Calculated properties

r²SCAN+rVV10 predicts that triclinic C14H18Cu2N2O14 (P-1, no. 2) has a bulk modulus K of 28 GPa.

PET-OMat-S (machine-learned potential) gives Mg2PtPd (P4/mmm) a bulk modulus K of 109 GPa.

r²SCAN+rVV10 gives C15 CsBi2 a bulk modulus K of 32 GPa.

PET-OMat-S (machine-learned potential) predicts that rhombohedral intermetallic CsNaHgBi (R3m, no. 160) has a bulk modulus K of 7 GPa.

DFT (LDA) predicts that cubic intermetallic MgScPtAu (F-43m, no. 216) has a bulk modulus K of 136 GPa.

r²SCAN+rVV10 gives KTlBr2 (P4/mmm) a bulk modulus K of 20 GPa.

r²SCAN+rVV10 gives orthorhombic Ba2Sr2BiSbTe (Pmc2_1, no. 26) a bulk modulus K of 28 GPa.

r²SCAN+U gives cubic barium nickel iridium oxide (Ba2NiIrO6) (Fm-3m, no. 225) a bulk modulus K of 143 GPa.